{"formula": "Na3TbBi2Se6", "sg": "C2/m", "xc": "r2SCAN+rVV10", "splitting of the top two valence bands [eV]": 0.38}
{"formula": "Ga2VMoO6 (001)", "sg": "C2/c", "case": "terminated by 3 O over Ga", "xc": "r2SCAN+U", "occupied surface-state energy referenced to the valence band top [eV]": 0.63, "directionally averaged tensile surface stress [N/m]": 1.1}